GGA-PBEsol gives intermetallic CuIn5 [P4/mmm] a volume of the conventional unit cell (6 atoms) of 135.2 Å³.
r²SCAN gives strontium silver gold oxide (Sr2AgAuO4) [C2/m] a volume of the conventional unit cell of 250.2 Å³ and a number of formula units Z of 2.
GGA-PBE gives barium silicide (BaSi2) [P4332] a volume of the conventional unit cell of 307.3 Å³ and a number of atoms in the cell of 12.
LDA predicts that alpha-Sn [Fd-3m] has a volume of the conventional unit cell of 268.8 Å³ and a number of atoms in the cell of 8.
r2SCAN+rVV10 predicts that PbCd2Br6 [C2/m] has a volume of the conventional unit cell of 558.9 Å³ and a number of atoms in the cell of 18.
GGA-PBEsol gives zirconium niobium iron silicide (ZrNb2Fe4Si) [R3m] a volume of the conventional unit cell (hexagonal axes, 72 atoms) of 971.3 Å³.
SevenNet-0 (machine-learned potential) gives ZrCuSi [P-6m2] a volume of the conventional unit cell of 47.96 Å³ and a number of formula units Z of 1.
PET-MAD-S 1.6 (machine-learned potential) predicts that yttrium scandium indium nitride (YScInN3) [P3m1] has a volume of the conventional unit cell of 76.85 Å³, a number of formula units Z of 1 and a volume per atom of 12.81 Å³.
r2SCAN+rVV10 predicts that strontium tantalum oxide (SrTa4O11) [P6322] has a volume of the conventional unit cell (32 atoms) of 416.6 Å³.
GGA-PBE gives CrBS3 [R-3] a volume of the conventional unit cell (hexagonal axes, 30 atoms) of 593.4 Å³.
GGA-PBE predicts that intermetallic MgPr2Ni9 [R3m] has a volume of the conventional unit cell (hexagonal axes, 36 atoms) of 520.2 Å³.
r2SCAN+rVV10 predicts that ZrSm2N2S2 [R-3m] has a volume of the conventional unit cell (hexagonal axes, 21 atoms) of 394.8 Å³ and a volume per atom of 18.80 Å³.
GGA-PBEsol predicts that HfSi3O8 [P3] has a volume of the conventional unit cell (Z = 1) of 222.3 Å³.
r2SCAN+D3(BJ) gives Sb2SeTe2 [C2/m] a volume of the conventional unit cell of 309.4 Å³ and a number of atoms in the cell of 10.
HSE06 predicts that Cd2SnSe4 [I-4] has a volume of the conventional unit cell of 410.6 Å³ and a number of formula units Z of 2.
LDA gives CsCl-type AuLi [Pm-3m] a volume of the conventional unit cell of 27.23 Å³ and a number of atoms in the cell of 2.